| compound | symmetry | theory | remark | result |
|---|---|---|---|---|
| NaAl5Ti2O12 | Pbam | r²SCAN | - | calculated least direct gap 3.24 eV |
| MnAlOsO6 | P-421m | HSE06 | - | calculated least direct gap 1.51 eV |
| Ca3 O4 Sr1 | Pm-3m | GW (G₀W₀@r2SCAN) | - | calculated least direct gap 6.09 eV; quasiparticle weight at valence top 0.77; quasiparticle weight at conduction bottom 0.84; calculated band gap with spin-orbit coupling 6.06 eV; calculated least direct gap with spin-orbit coupling 6.06 eV |
| Ba1 F7 Mg1 Sb1 | P2_1/c | r²SCAN | - | calculated least direct gap 5.30 eV; calculated band gap with spin-orbit coupling 5.19 eV |
| Cl6 Mg1 Na1 Sm1 | P-31c | HSE06 | 4f levels left out | calculated least direct gap 6.24 eV |
| C7H4O2ClF | P-1 | HSE06 | - | calculated least direct gap 4.47 eV; calculated band gap with spin-orbit coupling 4.30 eV |
| Cu1 Na1 O4 P1 | P2_1/c | HSE06 | - | calculated least direct gap 3.81 eV |
| Ag1 Ba1 Bi1 Se3 | P2_1/m | HSE06 | - | calculated least direct gap 1.65 eV; calculated band gap with spin-orbit coupling 0.99 eV; calculated least direct gap with spin-orbit coupling 1.07 eV |